1. CuMnP2O8 [P1, #1]: r2SCAN+U DOS spin polarization at EF -100 %
2. VCoSe2 [P-4m2, #115]: r2SCAN+rVV10 DOS spin polarization at EF -100 %
3. ScMn2Se3 [C2/m, #12]: r²SCAN DOS spin polarization at EF 2 %